Crystal, Symmetry, Method, Remark, Total spin moment [μB per formula unit]
rhombohedral MnHf3Te8, R-3m, r2SCAN+rVV10, -, 3.44
hexagonal Tm2Mn12InSn11, P-6m2, r²SCAN, 4f moments left out; the magnetic order is undecided, 41.41